DFT results

formula & space group & functional & Fermi-level DOS including spin-orbit effects [per eV per atom] \\
\hline
PuIn3Cs4Br12 & Im-3m, #229 & r2SCAN+rVV10 & 0.07 \\
Al3AuNb12 & Pmmm, #47 & r²SCAN & 1.36 \\